* (10-17)-oriented Mg₃Ga₂Se₆ surface (space group R3): r2SCAN+rVV10 (remark: perhaps lowered by a distortion) surface energy 0.59 J m-2